DFT results

r2SCAN+rVV10 shifted to the HSE06 gap gives Rb₂Nd₂NpS₆ [C2/m, monoclinic] a refractive index in the long-wavelength limit of 2.08, a high-frequency dielectric constant of 4.35, a n at 589 nm of 2.17, a long-wavelength birefringence of 0.156, a birefringence value (Δn) at λ = 589 nm of 0.191 and an Abbe number Vd of 17.
r2SCAN+rVV10 gives K₃Sc₃PaS₈ [R3̄m, rhombohedral] an energy above hull (E_hull) of 21 meV atom⁻¹, a cohesive energy per atom of 5.14 eV per atom, a mass density of 3.29 g/cm^3 and a DFT+SOC formation energy of -2.012 eV per atom.
r²SCAN gives Sr2BN2Br [R-3m] (at 600 K) a median group velocity vg of the heat carriers of 2.1 km s⁻¹.
GGA-PBEsol gives Ba₃Ca₂As₄ [C2/m, monoclinic] a formation energy from the elements of -1.10 eV per atom.
r²SCAN predicts that Mn₃Ga [Fm3̄m, cubic] has an unscreened plasma frequency of 4.50 eV, a √⟨v_F²⟩ of 4.44 ×10⁵ m/s, a λ × ρ0 of 11.2 ×10⁻¹⁶ Ω m² and a current spin polarization of 3 %.
r²SCAN gives Y2Pd9Sb [P4/mmm] an elastic stiffness constant C11 of 208 GPa, an elastic stiffness constant C12 of 113 GPa, an elastic stiffness constant C13 of 117 GPa, an elastic stiffness constant C33 of 204 GPa, an elastic stiffness constant C44 of 73.8 GPa and an elastic stiffness constant C66 of 68.3 GPa.
r²SCAN predicts that BeZn5Te6 [P3m1] has a formation energy from the elements of -0.53 eV per atom.
r²SCAN gives CaLaMg₂Ag₄ [R3̄m, rhombohedral] an electric field gradient Vzz at Ca of 0.26 ×10²¹ V/m², an asymmetry parameter of the electric field gradient at Ca of 0.00, an absolute value of the nuclear quadrupole coupling constant of calcium of 0.252 MHz, a highest pure quadrupole resonance frequency of calcium of 0.054 MHz, an electric field gradient Vzz at La of 3.60 ×10²¹ V/m² and an asymmetry parameter of the electric field gradient at La of 0.00.
r2SCAN+U shifted to the HSE06 gap predicts that NiNpMoO₆ [P3̄1c, trigonal] has an ordinary refractive index at 589 nm of 2.90 and a refractive index at 589 nm for light polarized along c of 3.36.
r²SCAN gives a randomly substituted solid solution of In₂Si₁.₃Ge₀.₇O₇ [C2/m, monoclinic] a mixing energy of 3.9 meV atom⁻¹, a symmetric Margules parameter W of 0.094 eV per shared site, a mass density of 5.26 g/cm^3 and a unit-cell volume increase over the Vegard value of -0.1 %.
r²SCAN predicts that SrAg₆P₂ [P4/mmm, tetragonal] has a L* value of 72, a CIELAB a* of -2, a colour coordinate b* of 2 and a metric chroma C*ab of 3.
r2SCAN+rVV10 gives LiTl₂SnBr₆ [P2₁/c, monoclinic] a volume per atom of 30.1 Å³ per atom.
r²SCAN predicts that BaNb₂F₁₂ [P1, triclinic] (remark: signs depend on the cell's orientation) has a piezoelectric polarisation per unit strain, e11 of 0.14 C m⁻², a piezoelectric polarisation per unit strain, e12 of -0.07 C m⁻², a piezoelectric polarisation per unit strain, e13 of -0.01 C m⁻², a piezoelectric polarisation per unit strain, e14 of -0.03 C m⁻², a piezoelectric polarisation per unit strain, e15 of -0.03 C m⁻² and a piezoelectric polarisation per unit strain, e16 of 0.03 C m⁻².
r²SCAN gives Gd₃ScO₆ (101̄1) [R3̄, rhombohedral] (top layer half a plane of Gd, then O) a γ_avg of 1.37 J/m², an energy of filled surface states above the top of the valence band of 0.58 eV, an onset of empty surface states below the bulk CB edge of 0.77 eV and an average isotropic surface stress (positive = tensile) of 1.1 N/m.
HSE predicts that Mn on Be's site in SrBe2N2 [I4/mcm] has an E(2+/+) - E_VBM of 0.77 eV, an E_CBM - E(2+/+) of 2.30 eV, an E(+/0) - E_VBM of 1.67 eV, an E_CBM - E(+/0) of 1.40 eV, an E(0/-) - E_VBM of 2.83 eV and an E_CBM - E(0/-) of 0.24 eV.
r2SCAN+rVV10 gives KAg3VTe4 [R3m] a magnetic moment at the V site of 1.44 μ_B.
r²SCAN gives Ga₆P₄AsSb [P3m1, trigonal] a mass density of 4.649 g/cm^3, a mean NN distance of 2.400 Å, an a of 3.947 Å, a cell parameter along the c axis of 19.56 Å and a ⟨d⟩ from the Ga site to its 4 NNs of 2.429 Å.
r2SCAN+U+rVV10 gives CoWTeO6 [P21212] a critical temperature for antiferromagnetic order of 18 K, a mean-field estimate of the ordering temperature of 46 K, a ΘCW of -50 K, a spin-wave bandwidth of 7.9 meV and a spin-wave velocity vsw (maximum) of 3.1 km s⁻¹.
r2SCAN+rVV10 gives CoSi(100) on top of LaSF(001) (remark: this method failed a lab check: work of separation) a work of interfacial separation of 1.13 J/m².
r²SCAN gives Al₂Ge₂O₇ [C2/m, monoclinic] an elastic stiffness constant C46 of -11.1 GPa.
r²SCAN gives KBa₂AcF₈ [I4̄m2, tetragonal] an in-plane (ab) electron effective mass of 0.53 m0 and an electron effective mass me* along the c direction of 0.51 m0.
r2SCAN+rVV10 gives ZrSSe [Pmn21] a volume per atom of 24.7 Å³ per atom.
r²SCAN predicts that Ca₃Mg₄Cu₂ [C2/m, monoclinic] has a volume per atom of 25.7 Å³ per atom.
GGA-PBEsol predicts that MnOsSi₂ [P2₁, monoclinic] has a volume per atom of 12.3 Å³ per atom.